DFT results

When CsGaS2-mC16 (C2/c) is calculated with PET-OMAD-S (machine-learned potential), the volume of the unit cell is 482.9 Å³, the number of atoms in the cell is 16 and the volume per atom is 30.18 Å³. We ran PBEsol on BaZrN2 (I-42d) and found that its cell volume V (16 atoms) is 301.9 Å³.